With r2SCAN+rVV10, we obtain for C₁₃H₉N₃O₂ [#4] a C–H nearest-neighbor distance of 1.08 Å, an O–N nearest-neighbor distance of 1.22 Å, a C–N nearest-neighbor distance of 1.31 Å, a closest N–N contact distance of 1.37 Å and a closest C–C contact distance of 1.38 Å.
With r2SCAN+D3(BJ)-ATM, we obtain for Ru substituting for Ir (Ru_Ir) (13-fold site) in HfIr₅Al₄ [#123] (1 in 20) a N(E) within ~0.4 eV of EF of 0.195 states/eV per atom.
Calculations on BaWN₃ [#14] with HSE yield a formation energy per atom of -0.60 eV atom⁻¹.
With r²SCAN, we obtain for NiMn₂S₄ [#74] an average voltage vs. Li down to 0.05 V of 1.62 V, a gravimetric Li capacity (0.05 V lower cut-off) of 722 mAh/g and a ΔV/V0 after Li uptake to a lower cutoff of 0.05 V of 82 %.
With r2SCAN+U+rVV10, we obtain for Mn2SnSiO6 [I-42d] a largest atom-resolved magnetic moment of 4.29 Bohr magnetons, a net magnetization of 0.00 T and a lowest energy among non-FM spin configurations, referenced to FM of -21 meV per magnetic atom.
With r2SCAN+U, we obtain for CrVO3 [C2] a me*[010] of 15 m_e, a conduction-band effective mass at 7° from [101̄] of 17 m_e and an electron effective mass along [101] of 24 m_e.
Calculations on Ba₃ScIrO₆ [#167] (at 300 K) with r²SCAN yield a phonon thermal conductivity (κph) of 6.4 W/mK, an isotopically pure lattice thermal conductivity of 6.4 W/mK, a lattice thermal conductivity including grain-boundary scattering (100 nm grains) of 4.4 W/mK, a phononic thermal diffusivity of 2.8 mm²/s, a constant-volume heat capacity of 2.24 MJ/(m³ K) and a heat-capacity-weighted anharmonic phonon linewidth as a percentage of frequency of 1.5.
Calculations on TaVIr₂ [#123] (1 + 1 superlattice) with r²SCAN yield a formation energy per atom of -0.62 eV atom⁻¹.